| crystal | symmetry | case | experiment | functional | result |
|---|---|---|---|---|---|
| potassium zirconium fluoride (K2ZrF6) | C2/c, monoclinic | (010) slab, 11.4 Å thick layer | - | r²SCAN | surface electron affinity 1.17 eV |
| Cs1 F4 H3 | R-3c, rhombohedral | - | - | r2SCAN shifted to the HSE06 gap | onset of direct absorption at 1 per μm 10.00 eV; calculated onset above band gap 0.48 eV; onset of direct absorption at 10 per μm 10.48 eV; direct absorption at 589 nm 0.00 per μm; efficiency of an ideal solar cell 0.5 μm thick by direct absorption 0.0 % |
| D022 VPt3 | I4/mmm | -2.4% biaxial strain in the (001) plane | - | PBEsol | strain normal to the (001) plane 2.682 % |
| tungsten bronze BNN | P4bm, tetragonal | - | - | r²SCAN | mean Bader basin volume (Na) 8.8 Å³; mean Bader basin volume (Ba) 23.7 Å³; mean Bader basin volume (Nb) 9.0 Å³; mean Bader basin volume (O) 14.3 Å³ |
| Ca2CuF6 | P42/mnm | - | - | r²SCAN | effective density of valence states at 300 K 3.2e+21 per cm³; distance to the next valence band of its spin 0.00 eV; distance to the valence top of the other spin 0.72 eV |
| sodium trichloromercurate (NaHgCl3) | Pnma, orthorhombic | p-type conduction | - | r2SCAN+SOC | Seebeck coefficient at 900 K (doping 1e+18 per cm³) 782 μV/K; Seebeck coefficient at 900 K (doping 1e+19 per cm³) 583 μV/K; Seebeck coefficient at 900 K (doping 1e+20 per cm³) 386 μV/K; Seebeck coefficient at 900 K (doping 1e+21 per cm³) 196 μV/K |
| Fe5 Ta1 | Cmmm, orthorhombic | - | - | r²SCAN | mean interband ε2 from 800 to 2500 nm 33 |
| tetragonal ZnCN2(110)/tetragonal InGaAs2(100) [zincblende (110)] heterojunction | - | - | - | r2SCAN+rVV10 with HSE06 band edges | valence offset (film less substrate) -1.91 eV; conduction offset (film less substrate) 2.45 eV |
| Ge3 O8 Zn2 | P4332, cubic | Ge 3d5/2 XPS peak | - | HSE06 | binding energy from the valence band top 28.17 eV |
| C6H9CdCl2N3S | P-1, triclinic | - | - | r2SCAN+rVV10 | mean Bader basin volume (Cd) 17.8 Å³; mean Bader basin volume (C) 9.3 Å³; mean Bader basin volume (N) 13.1 Å³; mean Bader basin volume (H) 5.6 Å³; mean Bader basin volume (S) 29.7 Å³; mean Bader basin volume (Cl) 32.1 Å³ |
| Bi4 Co1 Fe3 O12 | P1, triclinic | - | - | HSE06 | sizes of the largest moments within atomic spheres (Fe) 3.81 μB; sizes of the largest moments within atomic spheres (Co) 2.82 μB; sizes of the largest moments within atomic spheres (O) 0.36 μB |
| Al2 Hf5 N3 | R-3m, rhombohedral | +1% axial strain along [11-20] at fixed cross-section | - | r²SCAN | mean distance to the nearest neighbour 2.380 Å; shortest distance from Hf to its first shell of neighbours 2.233 Å; longest distance from Hf to its first shell of neighbours 2.291 Å |
| Cs2 Ir1 O6 Sr1 | Fm-3m, cubic | - | - | r²SCAN | calculated band gap 0.00 eV |
| Al4 Ir2 La1 Rh1 | R-3m, rhombohedral | - | - | r²SCAN | mean interband ε2 from 800 to 2500 nm 31 |
| Cu3 Pt1 | Pm-3m, cubic | Pb at the Cu position (PbCu), sublattice concentration 1/24 | - | r²SCAN | density of states within about 0.4 eV of the Fermi level 0.314 states/eV per atom |
| TiSnO4 | Cmmm | - | - | HSE06 | calculated least direct gap 3.40 eV |
| Co4 Ga3 Hf2 | C2/m, monoclinic | - | - | r²SCAN | density of states within about 0.2 eV of the Fermi level 0.372 states/eV per atom; spin polarisation near the Fermi level 43.41 %; largest spin moment on one atom 1.024 μB |
| defect chalcopyrite cadmium selenogallate | I-4, tetragonal | - | band gap 2.43 eV (single crystal, photoelectric measurements) | HSE06 | calculated band gap 2.44 eV |
| Ge6 Nb2 Ta1 | C222, orthorhombic | - | - | PET-OMAD-S (machine-learned potential) | bulk modulus 150 GPa |
| Ge1 P3 Te4 Y8 | R-3m, rhombohedral | - | - | r2SCAN+rVV10 | band centre from the Fermi level (filled shells, P 3p) -3.31 eV; electrons per atom (filled shells, Te 5s) 1.6; band centre from the Fermi level (filled shells, Te 5s) -12.33 eV; electrons per atom (filled shells, Te 5p) 4.6; band centre from the Fermi level (filled shells, Te 5p) -3.95 eV |
| TaAs | P-6m2 | - | - | r²SCAN | interband ε2 (3 eV) 14; interband ε2 (5 eV) 17 |
| Bi1 Pa1 Se4 | P2/m, monoclinic | - | - | r2SCAN+rVV10 shifted to the HSE06 gap | refractive index at long wavelengths 2.96; electronic permittivity 8.77; refractive index at 589 nm 3.42; birefringence at long wavelengths 0.547; birefringence at 589 nm 0.878; onset of direct absorption at 1 per μm 2.39 eV |
| (001) Ge1 Sc4 Te4 surface | C2/m, monoclinic | terminated by Te over Sc | - | r2SCAN+rVV10 | surface energy 0.43 J/m² |
| Gd3 Mg1 O1 | Pm-3m, cubic | - | - | r²SCAN | cohesive energy 4.57 eV/atom; density 7.27 g/cm³ |